Simulation summary

According to r²SCAN, ZrSc₂YSb₂ [I4mm] has an absorptive part ε2 of the interband dielectric function averaged from 800 to 2500 nm of 21.

According to r²SCAN, Fe₂Mn₂Ti₂GeSi [P4̄m2] has an interband imaginary permittivity ε″ at 3 eV of 17 and an interband imaginary permittivity ε″ at 5 eV of 10.

At the r2SCAN + SOC level, Cu2GaAlS4 [I-4] shows an intrinsic σ/τ at 900 K of 0.00017 ×10¹⁸ per Ω m s.

According to r²SCAN, a (201)-oriented surface of Bi₁₄Mg₈Ba₁₁ [C2/m] has a surface formation energy of 0.51 J m⁻².